When BaNiPdGa in P21/m (2 + 2 superlattice) is calculated with PBEsol, the ΔE_f is -0.46 eV atom⁻¹.